With r2SCAN+U and PBEsol+U, we obtain for S4Se4SiV4 (F-43m) a static dielectric constant ε_0 of 13. Calculations on CsS3Si (P-1) (+1.5% uniaxial strain along [100]) with r²SCAN yield a static dielectric constant ε_0 of 8.